DFT results

With r2SCAN+rVV10, we obtain for the (0001) surface of Mo3Se4S2 (P3m1) (ending in S over Mo, S and Se and, on the other side, ending in Se over Mo, Se, Se, Mo, Se and S) a mean surface energy of 0.13 J/m², a cleavage energy of 15.9 meV/Å² and a mean tensile surface stress averaged over directions of 0.0 N/m.
With r²SCAN, we obtain for the (100) face of L12 ScIr3 (Pm-3m, No. 221) (top layer ScIr, then 2 Ir and, on the other side, top layer 2 Ir, then ScIr) a mean surface energy of 2.80 J/m² and a mean tensile surface stress averaged over directions of 3.1 N/m.
Calculations on the (101) face of tetragonal Co-Ir compound CoIr3 (I4/mmm, No. 139) (top layer Ir, then Ir and Ir and, on the other side, top layer Co, then Ir) with r²SCAN yield a mean surface energy of 2.97 J/m² and a mean tensile surface stress averaged over directions of 2.3 N/m.
With r²SCAN, we obtain for the (10-12) face of hexagonal scandium gold germanide (ScAuGe) (P6_3mc, No. 186) (top layer Au, then Ge and 2 Sc and, on the other side, top layer Ge, then Au and 2 Sc) a mean surface energy of 1.26 J/m² and a mean tensile surface stress averaged over directions of 1.4 N/m.
Calculations on the (100) face of tetragonal yttrium iron gallium carbide (Y2FeGaC) (P4/mmm, No. 123) (top layer YGa, then YFeC and, on the other side, top layer YFeC, then YGa) with r²SCAN yield a mean surface energy of 1.28 J/m² and a mean tensile surface stress averaged over directions of 1.9 N/m.
With r²SCAN, we obtain for the (101) face of tetragonal titanium indium nitride (Ti6In2N) (P4/mmm, No. 123) (top layer 2 Ti, then TiIn and, on the other side, top layer TiIn, then Ti2N) a mean surface energy of 1.96 J/m² and a mean tensile surface stress averaged over directions of 1.3 N/m.
Calculations on the (101) face of tetragonal calcium lanthanum rhodium nitride (CaLaRh2N2) (P-4m2, No. 115) (top layer Rh, then Ca and, on the other side, top layer La, then RhN2) with r²SCAN yield a mean surface energy of 1.38 J/m² and a mean tensile surface stress averaged over directions of 1.5 N/m.
With r²SCAN, we obtain for the (010) surface of LaYCuSi3 (Fmmm) (ending in LaY over CuSi3 and, on the other side, ending in CuSi3 over LaY) a mean surface energy of 1.67 J/m² and a mean tensile surface stress averaged over directions of 0.4 N/m.